Calculated properties

Formula & Symmetry & System & Method & Result \\
\hline
Ca2Pd3Zn & R-3m & - & r2SCAN meta-GGA & CIE L* 80; color coordinate a* 2; CIELAB b* 5; CIE 1976 a,b chroma 5 \\
monoclinic GeNb2Te4 & P21/c, #14 & - & r2SCAN+rVV10 & atomic volume 26.4 Å³/atom \\
triclinic Sn4TiO10 & P-1, #2 & neutral missing Sn atom (v(Sn)), lattice site 1a (0 0 0), μ_Sn at the Sn-rich limit & r2SCAN meta-GGA & change in net magnetic moment 0.0 μB \\
tetragonal Zn3FeTi4 & P4/mmm, #123 & - & r2SCAN meta-GGA & avg. spin mag. moment per Fe integration sphere 1.66 μB \\